First-principles data

[PET-MAD-S 1.6+D3(BJ) (machine-learned potential)] Bi2Sb4Se3Te6 in #8, 2D slab, 2 ML: energy of cleavage = 0.35 J/m^2